Computed values

Within DFT-PBEsol, CrPt<sub>4</sub>Pd<sub>3</sub> in I4/mmm is found to have a magnetic moment per formula unit of 2.48 μB.
NbMoCo10 in R-3 was studied in DFT-PBEsol (remark: another spin order may be lower), where its magnetic moment equals 10.14 μB/formula unit.
V2Mo3O14 in Pmn21 was studied in r²SCAN+U, where its magnetic moment equals 0.00 μB/formula unit.
WTeO6 in P2/c was studied in r²SCAN+U, where its net magnetic moment equals 0.00 μB per formula unit.
C4H10Br2CuN10 in P-1 was studied in rVV10, where its total magnetic moment per formula unit equals 1.00 μ_B.
DyHfGa6 in Fm-3m was studied in BEEF-vdW (remark: 4f moments left out), where its net magnetic moment equals 0.00 μB/formula unit.
Ba<sub>2</sub>SmInTe<sub>5</sub> in Cmc2<sub>1</sub> was studied in r²SCAN+rVV10 (remark: 4f moments left out), where its total magnetic moment per formula unit equals 0.00 μB.
Ni<sub>2</sub>Cr<sub>2</sub>Se<sub>5</sub> in C2/m was studied in r²SCAN+rVV10 (remark: the magnetic order is undecided), where its net moment equals 6.00 μB/formula unit.
HgSe in C2/c was studied in r²SCAN+D4, where its total magnetic moment equals 0.00 μB per formula unit.
Hf<sub>2</sub>SnV<sub>2</sub>Te<sub>10</sub> in P-3m1 was studied in HSEsol (remark: another spin order may be lower), where its net moment per formula unit equals 3.45 μB.
Ba3(PO4)2 in R-3m was studied in DFT (r2SCAN), where its net moment equals 0.00 μB/formula unit.
Ta3MnIr4 in Cmmm was studied in DFT (r2SCAN) (remark: another spin order may be lower), where its total magnetic moment equals 1.91 μB per formula unit.
CrTc4Si3 in I4/mcm was studied in DFT (r2SCAN), where its net magnetic moment equals 0.00 μB per formula unit.
Within PBEsol+U, CaEu2Zn2Ga in I4mm (remark: another spin order may be lower) is found to have a magnetic moment per formula unit of 14.38 μB.
Within LDA (VWN), NbVSSe<sub>3</sub> in P3m1 is found to have a total magnetic moment per formula unit of 0.00 μ_B.
Within DFT-PBEsol, ThIr in Cmcm is found to have a total magnetic moment of 0.00 μB/formula unit.